Simulation summary

Ni$_9$AlSn$_2$ (space group P4/mmm) was studied in PBEsol, where its unit cell volume (12 atoms) equals 143.1 Å³. Within MACE-MPA-0 (machine-learned potential), YCdAsO (space group P4/nmm) is found to have a cell volume of 153.1 Å³, a number of atoms in the cell of 8 and a volume per atom of 19.14 Å³. Sc3Cu3Se4S2 (space group Cm) was studied in PBEsol, where its unit cell volume equals 462.8 Å³ and its number of formula units Z equals 2. Within r2SCAN, SrAg$_7$F$_{12}$ (space group Cm) is found to have a volume of the unit cell of 602.8 Å³ and a number of atoms in the cell of 40.